Simulation summary

r²SCAN+rVV10 gives C10H19NO (space group P21) a modulus of rigidity (G) of 6.6 GPa, a Young's modulus E of 16.7 GPa, a Poisson coefficient of 0.27, a ρ of 1.21 g/cm³, a K of 11.4 GPa and a universal anisotropic index of 2.3.
DFT (r2SCAN) predicts that SrGaAl (space group P4/nmm) has a modulus of rigidity (G) of 32.5 GPa, a Young's modulus E of 77.4 GPa, a Poisson coefficient of 0.19, a ρ of 4.11 g/cm³, a K of 40.9 GPa and a universal anisotropic index of 0.33.